DFT results

Sr3(AsO4)2 in #166 / r²SCAN / ΔHf: -2.52 eV atom⁻¹; vs experiment: formation enthalpy = -3317.1 kJ/mol (298 K)
HfZrNi2Au2Al2 in P3m1, 3 + 3 superlattice / r²SCAN / ΔHf: -0.64 eV atom⁻¹
Cd4BeS4Se in #160 / SG4 / ΔHf: -0.54 eV atom⁻¹
KIn(TeO3)2 in #62 / r²SCAN+rVV10 / ΔHf: -1.54 eV atom⁻¹
NbVW2 in #216 / HSE06 / ΔHf: -0.05 eV atom⁻¹
SrSi3 in #139 / r²SCAN / ΔHf: -0.16 eV atom⁻¹
AlBNAs in #156 / rVV10 / ΔHf: -0.15 eV atom⁻¹
BaCd11 in #141 / r²SCAN / ΔHf: -0.20 eV atom⁻¹
Cu2W4O11Te2 in Ccce / r²SCAN / ΔHf: -1.79 eV atom⁻¹
TlAgCu2F8 in #97 / r²SCAN+U / ΔHf: -1.81 eV atom⁻¹
Ca2NiRuSi2 in #115 / r²SCAN / ΔHf: -0.64 eV atom⁻¹
Pm3Ag2 in #123 / r²SCAN / ΔHf: -0.23 eV atom⁻¹
HfTa2Sn3 in #69 / r²SCAN / ΔHf: -0.18 eV atom⁻¹
Y2VRu3 in P63/mmc / r²SCAN / ΔHf: -0.35 eV atom⁻¹
RbSbCl4 in #14 / r²SCAN+rVV10 / ΔHf: -1.53 eV atom⁻¹
Ti4NiPd in #65 / LAK (remark: doubtful: it includes the strain energy of another functional's geometry) / ΔHf: -0.27 eV atom⁻¹